DFT results

With PBEsol+DMFT, we obtain for RuSn2 (space group I4/mcm, no. 140) an electronic heat capacity coefficient γ of 5.250 mJ/(mol K²).
With r²SCAN, we obtain for ordered Hf0.25Zr0.75Pd3 (space group P4/mmm, no. 123) an energy above hull of 25 meV/atom, a cohesive energy of 5.37 eV/atom, a states at Fermi level of 0.25 per eV per atom, an unenhanced Sommerfeld coefficient of 2.40 mJ/(mol K²), a density of 11.27 g/cm³ and a formation energy with spin-orbit coupling of -0.829 eV/atom.
Calculations on Ti2W (space group P-3m1, no. 164) with PBEsol+DMFT yield an electronic heat capacity coefficient γ of 11.850 mJ/(mol K²).
With r²SCAN, we obtain for La4Mg (space group I4/mmm, no. 139) an energy above hull of 0.0 meV/atom, a cohesive energy of 3.55 eV/atom, a states at Fermi level of 0.90 per eV per atom, an unenhanced Sommerfeld coefficient of 10.60 mJ/(mol K²) and a density of 5.38 g/cm³.